| Crystal | Symmetry | Functional | Result |
|---|---|---|---|
| MgSbTe2Br | C2/m | HSE06 hybrid DFT | unit cell volume 644.5 Å³; number of atoms in the cell 20 |
| LiRhIn2 | Fm-3m | PET-MAD-S 1.6 (machine-learned potential) | unit cell volume 269.3 Å³; number of formula units Z 4; volume per atom 16.83 Å³ |
| Nb4O5N3 | Pmm2 | r2SCAN meta-GGA | unit cell volume (12 atoms) 155.8 Å³ |
| GdCuZn | Imm2 | DFT (PBE) | unit cell volume 234.1 Å³; number of atoms in the cell 12; volume per atom 19.51 Å³ |